Within r2SCAN, cesium hydride (Ibam) is found to have a theoretical VBM–CBM gap of 2.74 eV. Measurements on CsH (Fm-3m) find a band gap of 4.4 eV (at zero pressure).